* Sr₄SbSe₂ [Cmcm]: r2SCAN+rVV10 calculated band gap with SOC 0.00 eV
* PdPt₈ intermetallic [I4/mmm]: DFT (r2SCAN) calculated band gap with SOC 0.00 eV